First-principles data

Crystal  Space group  Theory  m*$_{DOS}$ (electrons) [m₀]  N$_{C}$ (300 K) [cm^-3]  Energy separation to the next conduction band of the same spin [eV]  Opposite-spin CB edge relative to the overall CB minimum [eV]  Effective mass (holes) [m₀]  m$_{dh}$* [m₀]
C$_{6}$H$_{12}$ClCuNO$_{5}$  Cc, monoclinic  r2SCAN+rVV10  16  1.7e+21  0.00  3.05  22  9.2